First-principles data

crystal  space group  functional  result
Rb3Dy2HoO6  C2/m  r2SCAN  average atomic basin volume of rubidium from Bader analysis 22.8 Å³; average atomic basin volume of dysprosium from Bader analysis 13.9 Å³; average atomic basin volume of holmium from Bader analysis 13.5 Å³; average atomic basin volume of oxygen from Bader analysis 15.7 Å³
Ti4InSnN2  P-6m2  r2SCAN  average atomic basin volume of titanium from Bader analysis 10.2 Å³; average atomic basin volume of indium from Bader analysis 24.8 Å³; average atomic basin volume of tin from Bader analysis 24.7 Å³; average atomic basin volume of nitrogen from Bader analysis 12.0 Å³
SrPt2In2  I4/mmm  r2SCAN  average atomic basin volume of strontium from Bader analysis 19.2 Å³; average atomic basin volume of platinum from Bader analysis 28.2 Å³; average atomic basin volume of indium from Bader analysis 20.0 Å³
MgV4O10  P-1  r2SCAN+U  average atomic basin volume of magnesium from Bader analysis 4.9 Å³; average atomic basin volume of vanadium from Bader analysis 7.8 Å³; average atomic basin volume of oxygen from Bader analysis 16.4 Å³
Sr4Th3UN8  R-3m  r2SCAN  average atomic basin volume of strontium from Bader analysis 18.1 Å³; average atomic basin volume of thorium from Bader analysis 19.5 Å³; average atomic basin volume of uranium from Bader analysis 17.3 Å³; average atomic basin volume of nitrogen from Bader analysis 16.9 Å³
ScTi2  Pmmn  r2SCAN  average atomic basin volume of scandium from Bader analysis 14.0 Å³; average atomic basin volume of titanium from Bader analysis 22.4 Å³
Zr2NiPt  P21/m  r2SCAN  average atomic basin volume of zirconium from Bader analysis 14.0 Å³; average atomic basin volume of nickel from Bader analysis 18.1 Å³; average atomic basin volume of platinum from Bader analysis 25.6 Å³
SmNiSi2  Cmcm  r2SCAN  average atomic basin volume of samarium from Bader analysis 17.5 Å³; average atomic basin volume of nickel from Bader analysis 14.7 Å³; average atomic basin volume of silicon from Bader analysis 17.3 Å³
Na(O2)4  R-3m  r2SCAN  average atomic basin volume of sodium from Bader analysis 8.9 Å³; average atomic basin volume of oxygen from Bader analysis 15.0 Å³
CsZn2Br5  P21/m  r2SCAN+rVV10  average atomic basin volume of cesium from Bader analysis 38.8 Å³; average atomic basin volume of zinc from Bader analysis 13.8 Å³; average atomic basin volume of bromine from Bader analysis 37.7 Å³
Mn2ZnGa  I4/mmm  r2SCAN  average atomic basin volume of manganese from Bader analysis 12.8 Å³; average atomic basin volume of zinc from Bader analysis 14.4 Å³; average atomic basin volume of gallium from Bader analysis 16.2 Å³
SrSe3  P21  r2SCAN+rVV10  average atomic basin volume of strontium from Bader analysis 19.1 Å³; average atomic basin volume of selenium from Bader analysis 31.7 Å³
Na2NpTe3  C2/m  r2SCAN+rVV10  average atomic basin volume of sodium from Bader analysis 10.2 Å³; average atomic basin volume of neptunium from Bader analysis 22.3 Å³; average atomic basin volume of tellurium from Bader analysis 49.3 Å³
MgMnFe2C  P4/mmm  r2SCAN  average atomic basin volume of magnesium from Bader analysis 5.6 Å³; average atomic basin volume of manganese from Bader analysis 14.7 Å³; average atomic basin volume of iron from Bader analysis 15.1 Å³; average atomic basin volume of carbon from Bader analysis 10.6 Å³
Sc3ZrMn8  P1  r2SCAN  average atomic basin volume of scandium from Bader analysis 12.0 Å³; average atomic basin volume of zirconium from Bader analysis 16.9 Å³; average atomic basin volume of manganese from Bader analysis 18.4 Å³
C4H4ON2S  P-1  r2SCAN+rVV10  average atomic basin volume of carbon from Bader analysis 8.4 Å³; average atomic basin volume of hydrogen from Bader analysis 4.1 Å³; average atomic basin volume of oxygen from Bader analysis 18.0 Å³; average atomic basin volume of nitrogen from Bader analysis 13.3 Å³; average atomic basin volume of sulfur from Bader analysis 30.2 Å³
Ra2Mn(OH)6  P21/c  r2SCAN+U  average atomic basin volume of radium from Bader analysis 26.7 Å³; average atomic basin volume of manganese from Bader analysis 10.3 Å³; average atomic basin volume of oxygen from Bader analysis 15.9 Å³; average atomic basin volume of hydrogen from Bader analysis 2.4 Å³
Ca2Pd2Cu  C2/c  r2SCAN  average atomic basin volume of calcium from Bader analysis 14.3 Å³; average atomic basin volume of palladium from Bader analysis 26.4 Å³; average atomic basin volume of copper from Bader analysis 20.9 Å³
ordered Ba0.5Ca0.5Te  R-3m  r2SCAN+rVV10  average atomic basin volume of barium from Bader analysis 28.9 Å³; average atomic basin volume of calcium from Bader analysis 15.4 Å³; average atomic basin volume of tellurium from Bader analysis 52.5 Å³
Rb2TmYTe4  P2/m  r2SCAN+rVV10  average atomic basin volume of rubidium from Bader analysis 29.5 Å³; average atomic basin volume of thulium from Bader analysis 16.8 Å³; average atomic basin volume of yttrium from Bader analysis 16.6 Å³; average atomic basin volume of tellurium from Bader analysis 49.5 Å³
Ca2LaIrO6  P21/c  r2SCAN  average atomic basin volume of calcium from Bader analysis 12.1 Å³; average atomic basin volume of lanthanum from Bader analysis 18.3 Å³; average atomic basin volume of iridium from Bader analysis 11.4 Å³; average atomic basin volume of oxygen from Bader analysis 13.8 Å³
SrCa3Zn2  P4mm  r2SCAN  average atomic basin volume of strontium from Bader analysis 26.7 Å³; average atomic basin volume of calcium from Bader analysis 21.5 Å³; average atomic basin volume of zinc from Bader analysis 50.1 Å³
Na2YPuO6  R3  r2SCAN+U  average atomic basin volume of sodium from Bader analysis 8.7 Å³; average atomic basin volume of yttrium from Bader analysis 12.5 Å³; average atomic basin volume of plutonium from Bader analysis 13.0 Å³; average atomic basin volume of oxygen from Bader analysis 15.8 Å³
RaGeO3  P212121  r2SCAN  average atomic basin volume of radium from Bader analysis 29.9 Å³; average atomic basin volume of germanium from Bader analysis 8.1 Å³; average atomic basin volume of oxygen from Bader analysis 17.5 Å³